r2SCAN meta-GGA gives orthorhombic Ir1 Y1 Zn1 (No. 63) a unit cell volume (12 atoms) of 226.2 Å³. HSEsol gives cubic K1 Na2 Sb1 (No. 225) a unit cell volume of 449.4 Å³, a number of formula units Z of 4 and a volume per atom of 28.09 Å³. r2SCAN+rVV10 gives cubic Cd1 Li1 Rh1 Sn1 (No. 216) a unit cell volume of 263.8 Å³ and a number of formula units Z of 4. DFT-LDA predicts that hexagonal Ba1 Co3 Cu2 (No. 191) has a unit cell volume (Z = 1) of 86.47 Å³. PET-OMAD-S+D3(BJ) (machine-learned potential) predicts that monoclinic As3 Bi1 S6 (No. 11) has a unit cell volume of 405.2 Å³, a number of atoms in the cell of 20 and a volume per atom of 20.26 Å³. PET-OMat-S (machine-learned potential) predicts that orthorhombic Si4 Ta1 Zr1 (No. 22) has a unit cell volume (Z = 4) of 374.7 Å³. r2SCAN meta-GGA predicts that monoclinic La3 O12 Ta1 V2 (No. 15) has a unit cell volume of 987.8 Å³ and a number of formula units Z of 4. PET-OMat-S (machine-learned potential) predicts that Nb3Si (Pm-3m) has a unit cell volume of 68.24 Å³, a number of atoms in the cell of 4 and a volume per atom of 17.06 Å³.